DFT results

[DFT (LDA)] NiAs-type PtSn, at 6 GPa: lowest optical-branch frequency at the BZ center (negative for an imaginary mode) = 88.51 1/cm
[PET-OMAD-S (machine-learned potential)] hexagonal yttrium disilicide: lowest optical-branch frequency at the BZ center (negative for an imaginary mode) = 173.9 1/cm
[PET-OMat-S (machine-learned potential)] titanium(II) bromide [Fm-3m]: lowest optical-branch frequency at the BZ center (negative for an imaginary mode) = 152.3 1/cm
[DFT-PBEsol] nitratine (nitrate of soda): lowest optical-branch frequency at the BZ center (negative for an imaginary mode) = 67.99 1/cm
[DFT-PBEsol] gamma-titanium monoaluminide [P4/mmm], +1.5% biaxial strain in the (001) plane: lowest optical-branch frequency at the BZ center (negative for an imaginary mode) = 274.6 1/cm, phonon-induced electrical resistivity parallel to the basal plane at 300 K = 17.16 μΩ cm, c-axis electron-phonon resistivity at 300 K = 28.56 μΩ cm, electron-phonon coupling constant λ = 0.443, mean free path le of conduction electrons at 300 K = 5.073 nm; vs experiment: unstrained TiAl (phase not stated): resistivity = 48.5 μΩ cm (fused sample)
[DFT-PBEsol] InAlN2 [R3m], +0.8% biaxial strain in the (0001) plane: lowest optical-branch frequency at the BZ center (negative for an imaginary mode) = 140.9 1/cm, average lattice thermal conductivity at 300 K = 72.86 W m⁻¹ K⁻¹, lattice thermal conductivity perpendicular to the c axis at 300 K = 78.93 W m⁻¹ K⁻¹, lattice thermal conductivity κL along c at 300 K = 60.71 W m⁻¹ K⁻¹, mean κ_lat of the monoisotopic crystal at T = 300 K = 73.63 W m⁻¹ K⁻¹
[PET-MAD-S 1.6 (machine-learned potential)] L12 scandium trialuminide, at 5 GPa: lowest optical-branch frequency at the BZ center (negative for an imaginary mode) = 272.6 1/cm
[GFN1-xTB (tight binding)] wurtzite BP [P63mc], +1% biaxial strain in the (0001) plane, other dimensions held: lowest optical-branch frequency at the BZ center (negative for an imaginary mode) = 191.8 1/cm
[PET-OMat-S (machine-learned potential)] PbZn2S2Se [I-4m2]: lowest optical-branch frequency at the BZ center (negative for an imaginary mode) = 39.80 1/cm
[SevenNet-0 (machine-learned potential)] InAlAsSb [P3m1]: lowest optical-branch frequency at the BZ center (negative for an imaginary mode) = 55.91 1/cm
[DFT-PBEsol] Na [P63/mmc]: lowest optical-branch frequency at the BZ center (negative for an imaginary mode) = 42.80 1/cm
[DFT-r2SCAN] AlB2-type titanium diboride [P6/mmm]: lowest optical-branch frequency at the BZ center (negative for an imaginary mode) = 520.1 1/cm, phonon-induced electrical resistivity parallel to the basal plane at 300 K = 6.399 μΩ cm, c-axis electron-phonon resistivity at 300 K = 8.089 μΩ cm, electron-phonon coupling constant λ = 0.126, mean free path le of conduction electrons at 300 K = 37.45 nm; vs experiment: resistivity = 9 μΩ cm (298 K, probably sintered sample), resistivity = 6.5 μΩ cm (single crystal, along c, 293 K)